Sr3SbBO3 (P63/mmc)
functional: r²SCAN with HSE06 band edges
remark: only lower bounds
p-type pinning level above the valence band edge: -0.40 eV
n-type doping limit below the CBM: 0.13 eV

zinc-blende GaP (F-43m)
functional: r²SCAN with HSE06 band edges
p-type pinning level above the valence band edge: -0.82 eV
n-type doping limit below the CBM: -0.14 eV